{"compound": "CuGa2O(SeO3)3", "space_group": "Pmna", "method": "r2SCAN shifted to the HSE06 gap", "direct absorption onset at α = 1 μm⁻¹ [eV]": 3.52, "calculated onset–gap separation (E_onset − E_gap) [eV]": 0.12, "α_dir(589 nm) [per μm]": 0.00, "η_max of an ideal 0.5 μm thick solar cell (direct transitions only) [%]": 1.0}
{"compound": "FrSb(PO4)2", "space_group": "P-3", "method": "r2SCAN meta-GGA", "electron mass m* in the basal (ab) plane [m_e]": 0.91, "electron effective mass me* along the c direction [m_e]": 1.7}
{"compound": "CuNi₂Co₃S₈ (copper nickel cobalt sulfide)", "space_group": "R3m, #160", "method": "r2SCAN meta-GGA", "average Bader volume of Cu [Å3]": 12.8, "average Bader volume of Ni [Å3]": 10.9, "average Bader volume of Co [Å3]": 9.0, "average Bader volume of S [Å3]": 18.1}
{"compound": "Na₂Li₃SbO₅", "space_group": "Cm, #8", "method": "r2SCAN meta-GGA", "E_f [eV atom⁻¹]": -1.91}
{"compound": "Sr₅Bi₃F (strontium bismuth fluoride)", "space_group": "I4/mcm, #140", "system": "evaluated at temperature T = 300 K", "method": "r2SCAN+rVV10", "cubic anharmonicity of the forces at classical thermal amplitudes as a percentage of the harmonic term": 19, "percentage share of four-phonon interactions in the scattering of heat-conducting phonons": 14, "percentage contribution of tunneling to thermal conductivity": 19}
{"compound": "intermetallic YAu₂Ga₂", "space_group": "I4/mmm, #139", "method": "r2SCAN meta-GGA", "yttrium 4d density of states at the Fermi energy per eV per yttrium atom": 0.66, "gold 5d density of states at the Fermi energy per eV per gold atom": 0.10, "gallium 4s density of states at the Fermi energy per eV per gallium atom": 0.042, "gallium 4p density of states at the Fermi energy per eV per gallium atom": 0.46}
{"compound": "MnIn₂Se₃S", "space_group": "P1, #1", "method": "r2SCAN+rVV10", "specific heat cv at 298 K [J/(g K)]": 0.298}
{"compound": "SrAl₂SnS₆ (strontium aluminum tin sulfide)", "space_group": "C2/c, #15", "method": "r2SCAN+rVV10", "C44 [GPa]": 32.7, "C55 [GPa]": 31.3, "C66 [GPa]": 18.8, "C15 [GPa]": 2.9, "C25 [GPa]": 6.7, "C35 [GPa]": -8.1}